Simulation summary

| formula | symmetry | functional | result |
|---|---|---|---|
| triclinic Ag2AlGaSSe3 | P1 | PET-OMAD-S (machine-learned potential) | conventional cell volume 185.8 Å³; number of formula units Z 1 |
| triclinic ZrTiNb2O6N2 | P-1 | DFT (r2SCAN) | conventional cell volume 260.2 Å³; number of formula units Z 2 |
| breithauptite (NiSb) | - | DFT (PBEsol) | conventional cell volume (4 atoms) 67.29 Å³ |
| rhombohedral ZnIn3AsSe4 | R3m | DFT (r2SCAN) | conventional cell volume (hexagonal axes, 81 atoms) 2424 Å³ |
| B7NP6 | R3 | DFT (PBEsol) | conventional cell volume (hexagonal axes, Z = 3) 445.6 Å³ |
| Ru4IrRh3Co2 | C2 | PET-OMat-S (machine-learned potential) | conventional cell volume (Z = 2) 266.9 Å³ |
| hexagonal RbMnBr3 | P6_3/mmc | DFT (PBE) | conventional cell volume (10 atoms) 330.8 Å³; volume per atom 33.08 Å³ |
| hexagonal HfZrGeN | P-6m2 | DFT (r2SCAN) | conventional cell volume 124.2 Å³; number of formula units Z 2 |
| monoclinic Sn4H8N2S2 | C2/c | rVV10 | conventional cell volume 1050 Å³; number of atoms in the cell 64; volume per atom 16.40 Å³ |
| GaBP2 | P-4m2 | SevenNet-l3i5 (machine-learned potential) | conventional cell volume (Z = 1) 60.21 Å³; volume per atom 15.05 Å³ |
| trigonal PbCrPuO6 | P-31c | r2SCAN+U | conventional cell volume (18 atoms) 259.9 Å³ |
| monoclinic SnHg4S2Te3 | Cm | DFT (PBEsol) | conventional cell volume (20 atoms) 538.2 Å³; volume per atom 26.91 Å³ |
| Ru3Ni5 | Cmmm | DFT (r2SCAN) | conventional cell volume (Z = 2) 187.1 Å³ |
| rhombohedral Al4BAs4Sb | R3m | DFT (PBEsol) | conventional cell volume (hexagonal axes, 30 atoms) 669.3 Å³; volume per atom 22.31 Å³ |
| monoclinic Sr2AsF | P2_1/c | DFT (r2SCAN) | conventional cell volume 413.0 Å³; number of atoms in the cell 16; volume per atom 25.81 Å³ |
| MgHgSn2As4 | I-4 | HISS+SOC | conventional cell volume 438.5 Å³; number of formula units Z 2 |
| tetragonal BaIrGe | P4/nmm | SevenNet-0 (machine-learned potential) | conventional cell volume (Z = 2) 174.8 Å³ |
| tetragonal Ba2AuAg3Sn4 | P-4m2 | BEEF-vdW | conventional cell volume 282.3 Å³; number of atoms in the cell 10 |
| LaBi2 | Cmcm | r2SCAN+rVV10 | conventional cell volume 382.2 Å³; number of atoms in the cell 12; volume per atom 31.85 Å³ |
| tetragonal YSc3Zn4 | P4/mmm | DFT (r2SCAN) | conventional cell volume 156.2 Å³; number of formula units Z 1; volume per atom 19.52 Å³ |
| CdTaNi2 | P4/mmm | hybrid DFT (HSE06) | conventional cell volume (Z = 1) 59.81 Å³; volume per atom 14.95 Å³ |
| rhombohedral Al4AsSb3 | R3m | SevenNet-0 (machine-learned potential) | conventional cell volume (hexagonal axes) 682.8 Å³; number of formula units Z 3 |
| tetragonal NbCu3 | I4/mmm | MACE-MPA-0 (machine-learned potential) | conventional cell volume (8 atoms) 108.6 Å³; volume per atom 13.58 Å³ |
| Ca3Ti2SnO9 | P4/mmm | MACE-MPA-0 (machine-learned potential) | conventional cell volume 185.1 Å³; number of atoms in the cell 15; volume per atom 12.34 Å³ |
| rhombohedral BaAl2TiO6 | R32 | rigid-ion Morse (force field) | conventional cell volume (hexagonal axes, 30 atoms) 335.9 Å³ |
| BiSbTe3 | C2/m | PBE+D3(BJ) | conventional cell volume 652.5 Å³; number of formula units Z 4 |
| rhombohedral Al4Ga3P5As2 | R3m | DFT (PBEsol) | conventional cell volume (hexagonal axes, 42 atoms) 882.7 Å³; volume per atom 21.02 Å³ |
| Ga2B4N3P3 | Amm2 | PBE+D3(BJ) | conventional cell volume (24 atoms) 338.5 Å³ |
| CdSnP2 | R3m | r2SCAN+rVV10 | conventional cell volume (hexagonal axes) 305.5 Å³; number of formula units Z 3 |
| tetragonal KCaPd2H4 | P4/mmm | DFT (r2SCAN) | conventional cell volume (Z = 1) 105.9 Å³ |
| monoclinic MgBi2O4 | C2/m | DFT (r2SCAN) | conventional cell volume (14 atoms) 210.3 Å³ |
| NdHfSi4C2N5 | Cc | DFT (r2SCAN) | conventional cell volume (52 atoms) 595.9 Å³ |